Computed values

Rb2UAs2Se6 (space group C2/m, no. 12) / r²SCAN+rVV10 / ΔE_f: -0.83 eV per atom